1. MnTaOF₅·4H₂O [P2₁, #4]: derived from the RPA on the spins' coupling (on r²SCAN+U's orbitals) (remark: too small to rank the orders) E_FM − E_AFM for the lowest antiparallel configuration (RPA) 0.4 meV per magnetic atom